crystal, symmetry, case, method, result
Bi2O7Te2, C2/m, electron transport, r²SCAN+SOC, highest power factor over relaxation time (300 K) 15 ×10¹⁰ W/(m K² s); highest power factor over relaxation time (600 K) 33 ×10¹⁰ W/(m K² s); highest power factor over relaxation time (900 K) 45 ×10¹⁰ W/(m K² s)
La-Ir compound La2Ir, P-3m1, -, r²SCAN+rVV10, nearest neighbours (La–Ir) 2.86 Å